At the r²SCAN level, Zn13Al3 intermetallic (#38) shows a plasma frequency of 8.18 eV, an rms electron group velocity at EF of 12.1 ×10⁵ m/s, a ρ0 × λ of 9.56 ×10⁻¹⁶ Ω m², a min. plasma freq. of 6.67 eV, a largest principal plasma frequency of 9.74 eV and an electrical resistivity times electron mean free path (ρ·λ) for transport along the best axis of 7.41 ×10⁻¹⁶ Ω m². According to r²SCAN, BaGa2Sn6 intermetallic (#123) has a plasma frequency of 5.24 eV, an rms electron group velocity at EF of 8.07 ×10⁵ m/s, a ρ0 × λ of 15.5 ×10⁻¹⁶ Ω m², a min. plasma freq. of 4.43 eV, a largest principal plasma frequency of 5.60 eV and an electrical resistivity times electron mean free path (ρ·λ) for transport along the best axis of 14.3 ×10⁻¹⁶ Ω m². According to r²SCAN, Pt2SnSb3 (Pm) has a plasma frequency of 3.80 eV, an rms electron group velocity at EF of 7.67 ×10⁵ m/s, a ρ0 × λ of 27.1 ×10⁻¹⁶ Ω m², a min. plasma freq. of 2.48 eV, a largest principal plasma frequency of 4.92 eV and an electrical resistivity times electron mean free path (ρ·λ) for transport along the best axis of 16.2 ×10⁻¹⁶ Ω m². According to r²SCAN, Sc3O2N (#71) has a plasma frequency of 5.98 eV, an rms electron group velocity at EF of 7.12 ×10⁵ m/s, a ρ0 × λ of 10.1 ×10⁻¹⁶ Ω m², a min. plasma freq. of 5.21 eV, a largest principal plasma frequency of 6.69 eV and an electrical resistivity times electron mean free path (ρ·λ) for transport along the best axis of 8.33 ×10⁻¹⁶ Ω m². At the r²SCAN level, Mo6SbS8 (#148) shows a plasma frequency of 1.49 eV, an rms electron group velocity at EF of 1.92 ×10⁵ m/s, a ρ0 × λ of 44.1 ×10⁻¹⁶ Ω m², a min. plasma freq. of 1.16 eV, a largest principal plasma frequency of 2.00 eV and an electrical resistivity times electron mean free path (ρ·λ) for transport along the best axis of 25.9 ×10⁻¹⁶ Ω m². At the r²SCAN level, ScTi2Pt2In3 (Amm2) shows a plasma frequency of 3.28 eV, an rms electron group velocity at EF of 4.16 ×10⁵ m/s, a ρ0 × λ of 21.2 ×10⁻¹⁶ Ω m², a min. plasma freq. of 2.03 eV, a largest principal plasma frequency of 4.88 eV and an electrical resistivity times electron mean free path (ρ·λ) for transport along the best axis of 11.0 ×10⁻¹⁶ Ω m². At the r²SCAN+rVV10 level, cobalt chromium selenide (CoCrSe4) (#10) shows a plasma frequency of 3.51 eV, an rms electron group velocity at EF of 4.01 ×10⁵ m/s, a ρ0 × λ of 17.1 ×10⁻¹⁶ Ω m², a min. plasma freq. of 2.67 eV, a largest principal plasma frequency of 4.27 eV and an electrical resistivity times electron mean free path (ρ·λ) for transport along the best axis of 11.8 ×10⁻¹⁶ Ω m². At the r²SCAN level, TiCu5Ga2 (P4/mmm) shows a plasma frequency of 4.38 eV, an rms electron group velocity at EF of 5.00 ×10⁵ m/s, a ρ0 × λ of 14.9 ×10⁻¹⁶ Ω m², a min. plasma freq. of 4.23 eV, a largest principal plasma frequency of 4.66 eV and an electrical resistivity times electron mean free path (ρ·λ) for transport along the best axis of 12.3 ×10⁻¹⁶ Ω m².